First-principles data

Crystal & Space group & Theory & Result \\
\hline
cubic AuAgCd$_2$ & Fm-3m & r2SCAN+D3(BJ) & unit cell volume 293.1 Å³; number of formula units Z 4; volume per atom 18.32 Å³ \\
TiMnIrRu & P42/mmc & HSE03 & conventional cell volume (Z = 2) 113.7 Å³; volume per atom 14.21 Å³ \\
triclinic CrReO$_4$F$_2$ & P1 & r2SCAN+U & cell volume 99.28 Å³; number of formula units Z 1 \\
tetragonal Ti$_3$Si & I-4 & DFT (r2SCAN) & cell volume (32 atoms) 520.6 Å³ \\